Simulation summary

[r²SCAN] rhombohedral β-CuCNS: min. optical phonon freq. at Γ (imag. as negative) = 119.2 cm-1, ⟨ε∞⟩ = 4.596, long-wavelength refractive index n∞ averaged over polarisation directions = 2.144, extraordinary minus ordinary refractive index = 0.556
[PBEsol+DMFT] FeNiCu2 (I-4m2): highest long-lived on-site d-electron moment in the paramagnetic (PM) phase = 2.475 Bohr magnetons, maximum equal-time d-shell moment = 2.678 Bohr magnetons
[r²SCAN+U] MnO (P4_2/mnm) (remark: not an altermagnet): spin polarisation of the current along its most favourable direction = 0.00 %, max. AM spin splitting = 0.00 eV, avg. altermagnetic splitting ΔE_avg = 0.000 eV
[r²SCAN] Be3N2 (Ia-3): Fröhlich α (electrons) = 0.870, electron-polaron binding energy Eb = 114 meV, electron effective mass including polaronic renormalisation = 0.44 m_e, hole Fröhlich parameter αh = 1.52, binding energy of the hole polaron = 202 meV, polaronic hole mass = 1.6 m_e
[r²SCAN] amorphous Fe75B20W5 (remark: a learned potential made the glass; this method failed its lab check): phonon thermal conductivity at 300 K = 0.84 W/(m K)
[r²SCAN] Ga2MoO5 (C2/m): volume per atom = 11.9 Å³/atom
[r²SCAN] Mg3NpN4 (I4/mmm): formation energy relative to the convex hull = 0.0 meV per atom, cohesive energy per atom = 4.83 eV/atom, mass density = 6.77 g/cc, energy of formation including the spin-orbit interaction = -1.272 eV/atom
[a dielectric-dependent hybrid + SOC] β-Al0.5Ga1.5O3/β-Al1.25Ga0.75O3 heterojunction (substrate: β-Al0.25Ga1.75O3(−201)) (remark: this method failed a lab check: barrier for holes): valence-band edge of β-Al0.5Ga1.5O3 above that of β-Al1.25Ga0.75O3 = 0.248 eV